Calculated properties

Os<sub>2</sub>MgO<sub>6</sub> (space group P4<sub>2</sub>/mnm, No. 136) by DFT (r2SCAN) => hole effective mass m<sub>h</sub>* in the (001) plane 1.6 m_0, m<sub>h</sub>* along c 24 m_0